Calculated properties

[r²SCAN+U] bismuth manganese tungsten oxide (BiMnWO₆) (#9), at 600 kelvin: heat-carrier mean free path (median) = 5.1 nm, median vg (heat carriers) = 1.9 km s⁻¹, median phonon lifetime (heat-carrying modes) = 2.6 ps
[r2SCAN] KGa(SeO₃)₂ (#62), at 300 kelvin: heat-carrier mean free path (median) = 11 nm, median vg (heat carriers) = 2.4 km s⁻¹, median phonon lifetime (heat-carrying modes) = 5.1 ps
[r2SCAN] La₂MoSiO₈ (#14), at 300 kelvin: heat-carrier mean free path (median) = 10 nm, median vg (heat carriers) = 2.4 km s⁻¹, median phonon lifetime (heat-carrying modes) = 3.8 ps
[r²SCAN+rVV10] AgCuInGaTe₄ (#82), at 300 kelvin: heat-carrier mean free path (median) = 130 nm, median vg (heat carriers) = 1.7 km s⁻¹, median phonon lifetime (heat-carrying modes) = 61 ps
[r2SCAN] rubidium neodymium tungsten oxide (RbNdW₂O₈) (#15), at 600 kelvin: heat-carrier mean free path (median) = 7.8 nm, median vg (heat carriers) = 2.2 km s⁻¹, median phonon lifetime (heat-carrying modes) = 3.5 ps
[r2SCAN] sodium platinum selenide (Na₂PtSe₂) (#36), at 300 kelvin: heat-carrier mean free path (median) = 11 nm, median vg (heat carriers) = 2.1 km s⁻¹, median phonon lifetime (heat-carrying modes) = 4.6 ps
[r2SCAN] CaB6O10 (P21/c), at 300 K: heat-carrier mean free path (median) = 10 nm, median vg (heat carriers) = 2.4 km s⁻¹, median phonon lifetime (heat-carrying modes) = 4.2 ps
[r²SCAN+rVV10] ordered BaAs₀.₅P₀.₅ (#8), at 300 kelvin: heat-carrier mean free path (median) = 24 nm, median vg (heat carriers) = 2.0 km s⁻¹, median phonon lifetime (heat-carrying modes) = 11 ps